DFT results

When the Cl_O defect in CdSO4·H2O (space group No. 14) (Wyckoff site 4e at 0.28, 0.1, 0.23, growth conditions giving the lowest defect formation energy) is calculated with r2SCAN with HSE06 band edges, the formation energy E_f of the defect with charge +1 for a Fermi level at the top of the valence band is -1.31 eV and the formation energy E_f of the defect with charge -1 for a Fermi level at the top of the valence band is 6.22 eV.
We ran hybrid DFT (HSE06) on CuCd2AlS4 (space group No. 8) and found that its heat of formation is -0.81 eV atom⁻¹.
When La2Pd4Al3Sn (space group No. 115) is calculated with DFT (r2SCAN), the shortest Pd–Al bond length is 2.49 Å, the shortest Pd–Sn bond length is 2.66 Å and the shortest La–Pd bond length is 3.34 Å.
We ran r2SCAN+rVV10 on La5Te5S2 (space group C2/m) and found that its ωp is 1.64 eV, its RMS Fermi velocity is 4.37 ×10⁵ m/s, its resistivity–mean free path product (ρλ) is 81.6 ×10⁻¹⁶ Ω m², its lowest Drude plasma frequency is 0.94 eV, its highest plasma frequency ωp in any direction is 2.32 eV and its ρλ product along the best axis is 41.8 ×10⁻¹⁶ Ω m².
We ran GFN1-xTB (tight binding) on CuAg7 (space group No. 225) (remark: without LO-TO splitting) and found that its highest Γ-point phonon frequency is 177 cm^-1.
When antigorite m = 17 (Mg48Si34O85(OH)62) is calculated with PBE, Reuss's bound, as under hydrostatic pressure, the bulk modulus B0 is 47 GPa.
When HfTa2W4 (space group No. 12) is calculated with DFT (r2SCAN), the heat of formation is 0.01 eV atom⁻¹.
We ran DFT (r2SCAN) on FeCo5 (space group No. 65) and found that its bulk modulus B0 is 204 GPa.